Compound & Space group & Case & Functional & Remark & Result \\
\hline
In₂Sc₄O₉ & #165 & Cr_Sc, Wyckoff position 4d (1/3, 2/3, 0.31) & r²SCAN with HSE06 band edges & - & E_ZPL (electron capture, initial charge +1) 3.58 eV; structural relaxation energy after a defect of charge +1 captures an electron 1.01 eV; ⟨ħω⟩ (e⁻ capture, initial q = +1) 74 meV; lower limit on the Huang–Rhys factor for electron capture by a center of charge +1 13.5; classical nonradiative multiphonon (NMP) barrier for electron capture in charge state +1 1.64 eV; luminescence band maximum for radiative capture of an electron by the defect with charge +1 2.57 eV \\
CeSiO₄ (cerium(IV) orthosilicate) & #141 & V_Ce & r²SCAN with HSE06 band edges & - & E_ZPL (electron capture, initial charge 0) 1.85 eV; classical nonradiative multiphonon (NMP) barrier for electron capture in charge state 0 0.17 eV \\
Mg2TeS & P3m1 & Mn on Mg's site, site 1b at 1/3 2/3 0.44 & r²SCAN+rVV10 with HSE06 band edges & - & E_ZPL (electron capture, initial charge +1) 2.19 eV; structural relaxation energy after a defect of charge +1 captures an electron 0.24 eV; ⟨ħω⟩ (e⁻ capture, initial q = +1) 31 meV; luminescence band maximum for radiative capture of an electron by the defect with charge +1 1.95 eV \\
BiPS₄ (bismuth tetrathiophosphate) & #73 & V_Bi, on the 8e position, fractional coordinates 0, 0.25, 0.36 & r²SCAN+rVV10 with HSE06 band edges & further charges may be stable & ZPL position for hole capture by a center of charge 0 1.47 eV; Franck–Condon relaxation energy on hole trapping by the 0 charge state 1.20 eV \\
V₂SnSrO₈ & #15 & v_Sr & r²SCAN with HSE06 band edges & further charges may be stable & E_ZPL (electron capture, initial charge -1) 3.23 eV; structural relaxation energy after a defect of charge -1 captures an electron 0.83 eV; ⟨ħω⟩ (e⁻ capture, initial q = -1) 79 meV; lower limit on the Huang–Rhys factor for electron capture by a center of charge -1 10.5; classical nonradiative multiphonon (NMP) barrier for electron capture in charge state -1 1.73 eV; luminescence band maximum for radiative capture of an electron by the defect with charge -1 2.40 eV \\
Cs2RbInP2 & Ibam & Rb vacancy & r²SCAN+rVV10 with HSE06 band edges & - & E_ZPL (electron capture, initial charge 0) 1.05 eV; structural relaxation energy after a defect of charge 0 captures an electron 0.26 eV; ⟨ħω⟩ (e⁻ capture, initial q = 0) 14 meV; lower limit on the Huang–Rhys factor for electron capture by a center of charge 0 17.9; classical nonradiative multiphonon (NMP) barrier for electron capture in charge state 0 0.62 eV; luminescence band maximum for radiative capture of an electron by the defect with charge 0 0.79 eV \\
double perovskite tricalcium tungstate & - & Nb_W & r²SCAN with HSE06 band edges & further charges may be stable & E_ZPL (electron capture, initial charge 0) 3.64 eV; structural relaxation energy after a defect of charge 0 captures an electron 1.04 eV; ⟨ħω⟩ (e⁻ capture, initial q = 0) 51 meV; lower limit on the Huang–Rhys factor for electron capture by a center of charge 0 20.2; classical nonradiative multiphonon (NMP) barrier for electron capture in charge state 0 1.63 eV; luminescence band maximum for radiative capture of an electron by the defect with charge 0 2.60 eV \\
In₂AgSbTe₂ & #36 & O_Sb & r²SCAN+rVV10 with HSE06 band edges & further charges may be stable & ZPL position for hole capture by a center of charge 0 0.28 eV; Franck–Condon relaxation energy on hole trapping by the 0 charge state 0.13 eV; average vibrational quantum for hole capture by a center of charge 0 20 meV; classical nonradiative hole-trapping barrier (defect charge 0 before capture) 0.04 eV \\